DFT results

DFT-r2SCAN gives N on O's site next to a vacancy of Zn in InGaZnO4 (P2/m) (an ordered alloy) (remark: N_O–v_Zn can rearrange into a lower defect) a binding energy (positive if they attract) (N_O(0) + v_Zn(-2) → N_O–v_Zn(-2)) of 0.10 eV.